Calculated properties

HSE06 with spin–orbit coupling run on Sr4SnTe5 (I4/mmm) finished: electrical conductivity per relaxation time σ/τ of the undoped material at 600 K = 0.00029 ×10¹⁸ per Ω m s, electrical conductivity per relaxation time σ/τ of the undoped material at 900 K = 0.014 ×10¹⁸ per Ω m s
r²SCAN run on triclinic SrOsF6 (P-1, triclinic) finished: heat of formation = -2.79 eV atom⁻¹
r²SCAN run on trigonal Sr3Ga3Ge2SbO14 (P321, trigonal), at 600 K finished: lattice thermal conductivity = 1.2 W/m·K, κ_lat without phonon-isotope scattering = 1.2 W/m·K, lattice thermal conductivity at a grain size of 100 nm = 1.2 W/m·K, lattice contribution to the thermal diffusivity = 0.43 mm²/s, CV/V = 2.80 MJ/(m³ K), Cv-weighted anharmonic phonon linewidth as % of frequency = 6.6
r²SCAN run on orthorhombic Y3IrO (Cmcm, orthorhombic) finished: D(EF) = 0.59 per eV per atom